r2SCAN gives Sr2Ge3O8 in P21/c a mean Bader basin volume (Sr) of 17.9 Å³, a mean Bader basin volume (Ge) of 8.1 Å³ and a mean Bader basin volume (O) of 17.3 Å³.
r2SCANh gives orthorhombic Mg₇Bi₁₆TlO₄₈ in Fmmm a formation energy of -1.29 eV/atom.
r2SCAN+rVV10 with HSE06 band edges predicts that a Sb₂Se₃ (101) (Pnma)/CdF₂ (110) (Fm-3m) junction has a valence offset (film less substrate) of 3.37 eV and a conduction offset (film less substrate) of -0.52 eV.
r2SCAN predicts that rhombohedral Fe₃MnSi₄ in R3 has a largest atomic moment of 2.23 μB, a magnetisation of 0.68 T, a size of the spin polarisation at Fermi level of 80 % and a lead of parallel spins over the best other order of 12 meV per magnetic atom.
r2SCAN gives monoclinic Al₉Pt₃Sc₂ in C2/c a sizes of spin moments (with spin-orbit coupling, Sc) of 0.29 μB and a net spin moment (with spin-orbit coupling) of 1.03 μB per formula unit.
r2SCAN predicts that La4ZnAg2Ga in R-3m (R-3m order with 100% unlike pairs) has a density of states within about 0.4 eV of the Fermi level of 0.959 states/eV per atom.
r2SCAN gives tetragonal NiFeAs in P4/nmm a theoretical band gap of 0.00 eV.
r2SCAN gives tetragonal AlAu₂LaGe in P4/nmm a density of 10.09 g/cm³, an energy above competing phases of -26 meV/atom, a cohesive energy of 4.44 eV/atom and a states at Fermi level of 0.34 per eV per atom.